formula & space group & theory & reflectance (450 nm) [%] & reflectance (550 nm) [%] & reflectance (633 nm) [%] & reflectance (650 nm) [%] \\
\hline
ordered Hf1.5Zr0.5CSb & P3m1 & r²SCAN & 44 & 53 & 59 & 58 \\
Ni7Sc & P-6m2 & r²SCAN & 49 & 59 & 65 & 66 \\
Al2AuNi3Zr2 & P3m1 & r²SCAN & 49 & 48 & 43 & 42 \\
Mg3Pd2Sc3 & P-62m & r²SCAN & 51 & 61 & 66 & 66 \\
La2Pd4Ga3Sb & P-4m2 & r²SCAN & 39 & 58 & 61 & 61 \\
PtSnTa6 & Pm-3 & r²SCAN & 54 & 63 & 65 & 64 \\
CoLaSi3 & I4mm & r²SCAN & 52 & 54 & 55 & 56 \\
Bi3Pd3Sr & P6_3/m & r2SCAN+rVV10 & 46 & 51 & 54 & 54 \\